Simulation summary

Q: What does r2SCAN meta-GGA give for orthorhombic Cr2IrAl2B2 (space group Cmmm, orthorhombic)?
A: The net magnetization is 0.1 μ_B/atom.

Q: What does r2SCAN meta-GGA give for CaLaAg3 (space group Cmcm)?
A: The unscreened free-carrier plasma energy ħω_p is 3.71 eV, the lowest of the three principal unscreened plasma energies is 3.42 eV, the lowest plasmon frequency is 10.05 eV, the localized surface plasmon resonance quality factor −ε_1/ε_2 at 633 nm is 1.1, the solar absorptance of an opaque sample is 30 % and the visible light transmittance of a 10 nm film is 44 %.

Q: What does r²SCAN+U give for triclinic NiGa(BO3)2 (space group P-1, triclinic)?
A: The bulk/shear modulus ratio is 1.74, the longitudinal sound velocity is 8.14 km/s, the transverse elastic wave velocity v_t is 4.65 km/s, the Debye velocity is 5.16 km/s, the Debye temperature is 754 K and the minimal lattice thermal conductivity (k_min) is 2.3 W/(m·K).

Q: What does PET-OMat-S (machine-learned potential) give for orthorhombic NbV3Ge8 (space group Immm, orthorhombic)?
A: The incompressibility is 133 GPa.